## Sc<sub>3</sub>IrGa<sub>5</sub> [P-62m]
r²SCAN results
interband contribution to ε<sub>2</sub> at 0.5 eV: 50
interband contribution to ε<sub>2</sub> at 0.75 eV: 32
interband contribution to ε<sub>2</sub> at 1 eV: 29
interband contribution to ε<sub>2</sub> at 1.25 eV: 22
interband contribution to ε<sub>2</sub> at 1.5 eV: 17
interband contribution to ε<sub>2</sub> at 2 eV: 21

## Rh<sub>5</sub>Zn<sub>2</sub>InB<sub>2</sub> [P4/mbm]
r²SCAN results
CIELAB lightness L*: 75
a* value: -1
b* (CIELAB color): 1
chroma (C*<sub>ab</sub>): 1

## Mg<sub>3</sub>Zn<sub>3</sub>Mn<sub>2</sub>Mo<sub>7</sub>ON<sub>14</sub> [P3m1]
r²SCAN results
magnetic energy difference ΔE = E<sub>other</sub> − E<sub>FM</sub> (lowest-energy other order): -198 meV per magnetic atom

## HfZrO4 [Pc], Si on Hf's site next to W on Hf's site, an ordered alloy
HSE06 results
remark: some electrons of Si_Hf–W_Hf(-6) may be the host's own; Si_Hf–W_Hf(-6) may not be converged; the host may rearrange around Si_Hf–W_Hf(-6)
metastable ε(5-/6-) − E<sub>v</sub>: 5.16 eV
metastable E<sub>c</sub> − ε(5-/6-): 0.43 eV